First-principles data

r2SCAN gives the La-In compound La7In3 (No. 71) a mean Bader basin volume (La) of 29.4 Å³ and a mean Bader basin volume (In) of 40.0 Å³.
G0W0 from r2SCAN (with r2SCAN's spin-orbit coupling added) gives bismuth vanadium oxide (BiVO4) (No. 15) a calculated least direct gap by G0W0 with spin-orbit coupling of 3.21 eV and a calculated excess of the least direct gap over the band gap by G0W0 with spin-orbit coupling of 0.00 eV.
r2SCAN gives CeNiZn (P-62m) an interband ε2 (3 eV) of 18 and an interband ε2 (5 eV) of 6.7.
r2SCAN predicts that the Ca-Mg-Au-Ga compound CaMgAuGa (No. 36) has a colour CIELAB (L*) of 78, a colour CIELAB (a*) of -1, a colour CIELAB (b*) of -6 and a colour CIELAB (C*) of 6.
r2SCAN+rVV10 with HSE06 band edges gives Br vacancy in C21H14BrClN2 (P-1) (remark: further charges may be stable) a zero phonon line (hole capture at charge -1) of 3.17 eV, a relaxation energy (hole capture at charge -1) of 0.61 eV, a mean phonon energy (hole capture at charge -1) of 102 meV, a classical barrier to nonradiative capture (hole capture at charge -1) of 2.72 eV, an emission peak if radiative (hole capture at charge -1) of 2.57 eV and an emission width at 300 K (hole capture at charge -1) of 0.60 eV.
r2SCAN+rVV10 predicts that SnTeSe4 (No. 12) has an energy above hull of 15 meV/atom, a cohesive energy of 3.01 eV/atom, a density of 5.74 g/cm³ and a formation energy with spin-orbit coupling of -0.205 eV/atom.
PET-OMat-S (machine-learned potential) predicts that CaPdCu2 (R3m) has a bulk modulus of 52 GPa.
r2SCAN gives BaRh(SO4)2 (No. 2) an energy above hull of 74 meV/atom, a cohesive energy of 4.73 eV/atom and a density of 4.23 g/cm³.